* largely disordered Mg3Ru on amorphous ZrO2 with 4.5 O/nm² between them: r2SCAN meta-GGA (remark: a learned potential made the glass; this method failed its lab check) EWF 3.393 eV
* AlNi electrode on a-Al$_2$O$_3$: r2SCAN meta-GGA (remark: a learned potential made the glass; this method failed a lab check: effective work function on HfO₂) EWF 3.81 eV